First-principles data

Formula; Space group; Functional; Ground-state direct-exciton binding energy [eV]
orthorhombic CSe2; Pnma, #62; HSE06+BSE; 2.240